crystal; space group; theory; result
VAu3; Pm-3m; r2SCAN+rVV10; "unit-cell volume 67.28 Å³; number of atoms in the cell 4; volume per atom 16.82 Å³"
NbZrMo2Si8; Amm2, No. 38; PBEsol; "volume of the unit cell 351.4 Å³; number of atoms in the cell 24; volume per atom 14.64 Å³"